Computed values

Compound	Space group	Method	Unit cell volume (Z = 1) [Å³]
Nd10In3Te3	P-62m	r2SCAN+rVV10	493.3